Q: What does r2SCAN+rVV10 give for Nb₂Pd₅Te₅ [#5]?
A: The unit cell volume is 582.7 Å³ and the number of atoms in the cell is 24.

Task: estimate the HSE06 result for BAl₂P₂As [#156].
Answer: unit cell volume (Z = 2) 218.3 Å³ and volume per atom 18.19 Å³

Q: What does PBEsol give for CaLaPd [#107]?
A: The cell volume V is 169.6 Å³, the number of formula units Z is 2 and the volume per atom is 28.27 Å³.

Task: estimate the PBEsol result for α-NaFeO2-type SrHfN2 [R-3m].
Answer: conventional cell volume (hexagonal axes) 167.8 Å³ and number of formula units Z 3

Task: estimate the r2SCAN result for LuHfNbO₆ [#8].
Answer: unit cell volume 209.2 Å³ and number of atoms in the cell 18

Q: What does r2SCAN give for Sr4CuAuAs2 [P4/mmm]?
A: The unit cell volume (8 atoms) is 217.7 Å³.

Q: What does PET-OMat-S (machine-learned potential) give for Mg₄Hf₄Cu₃AgZn₄ [#215]?
A: The unit cell volume is 272.7 Å³, the number of formula units Z is 1 and the volume per atom is 17.04 Å³.

Task: estimate the PBEsol result for Sc₂TlInSe₄ [#10].
Answer: cell volume 197.0 Å³ and number of atoms in the cell 8

Q: What does MS-B86bl give for TiPd₇ [#225]?
A: The unit cell volume (32 atoms) is 472.1 Å³ and the volume per atom is 14.75 Å³.

Q: What does PBEsol give for MnFeTe2 [P-3m1]?
A: The cell volume (Z = 1) is 74.83 Å³ and the volume per atom is 18.71 Å³.

Task: estimate the PBEsol result for Sc₂PdCu [#123].
Answer: cell volume V (Z = 1) 67.98 Å³

Task: estimate the HSE06 result for BeCd₃SeTe₃ [#38].
Answer: cell volume V (16 atoms) 482.9 Å³ and volume per atom 30.18 Å³

Q: What does HISS give for TiCu₂Pd [#123]?
A: The conventional cell volume (Z = 1) is 57.72 Å³.

Q: What does r2SCAN give for Cu2PdGeO5 [P63/mmc]?
A: The unit-cell volume is 197.5 Å³ and the number of atoms in the cell is 18.

Task: estimate the PBE result for Zr₄CoAs [#124].
Answer: unit cell volume (Z = 2) 232.2 Å³ and volume per atom 19.35 Å³

Task: estimate the r2SCAN+U result for Na₁₀Mn₂O₉ [#2].
Answer: cell volume (Z = 1) 298.2 Å³